| Compound | Space group | Functional | rms atomic displacement of terbium per Cartesian direction at 0 K [Å] | rms atomic displacement of chlorine per Cartesian direction at 0 K [Å] | rms atomic displacement of fluorine per Cartesian direction at 0 K [Å] |
|---|---|---|---|---|---|
| TbCl2F | C2/c | r²SCAN | 0.033 | 0.057 | 0.068 |